{"formula": "CuAl intermetallic", "sg": "P4/nmm, #129", "xc": "r2SCAN", "permittivity at 633 nm (ε1)": -14, "permittivity at 633 nm (ε2)": 27}
{"formula": "lanthanum palladium silicide (La3Pd2Si3)", "sg": "Cmcm, #63", "xc": "r2SCAN", "permittivity at 633 nm (ε1)": 3.4, "permittivity at 633 nm (ε2)": 14}
{"formula": "Mg2ZnAl intermetallic", "sg": "Pmmm, #47", "xc": "r2SCAN", "permittivity at 633 nm (ε1)": -33, "permittivity at 633 nm (ε2)": 30}
{"formula": "ytterbium germanide (Yb2Ge)", "sg": "Pnma, #62", "xc": "r2SCAN", "permittivity at 633 nm (ε1)": 13, "permittivity at 633 nm (ε2)": 18}